DFT results

formula; symmetry; theory; result
InGaNSb; Pmn21; PBEsol; "volume of the conventional unit cell 167.4 Å³; number of atoms in the cell 8"
ScTlS2O8; P-3m1; r2SCAN; "volume of the conventional unit cell 189.6 Å³; number of atoms in the cell 12"
TiCoPtAl; I-4m2; HSE06; volume of the conventional unit cell (8 atoms) 107.8 Å³
plattnerite (lead(IV) oxide); -; PBE+D3; "volume of the conventional unit cell 86.94 Å³; number of atoms in the cell 6"
manganese(II) orthogermanate (Mn2GeO4); I-42d; PBEsol; "volume of the conventional unit cell 357.6 Å³; number of atoms in the cell 28; volume per atom 12.77 Å³"
Ti2Au3; P4/nmm; PBEsol; "volume of the conventional unit cell 164.5 Å³; number of atoms in the cell 10"
double perovskite barium magnesium tungstate; Fm-3m; r2SCAN+U; "volume of the conventional unit cell 534.4 Å³; number of atoms in the cell 40; volume per atom 13.36 Å³"
Mn2FeRuO6; R3; r2SCAN+U; "volume of the conventional unit cell (hexagonal axes) 321.9 Å³; number of atoms in the cell 30"